SrCa2Bi2 (#164), temperature: 300 | Boltzmann equation in PET-MAD (on a structure that the potential relaxed and DFT didn't) | phonon mean free path at 50% cumulative lattice thermal conductivity at room temperature (BTE, machine-learning potential) 28.1 nm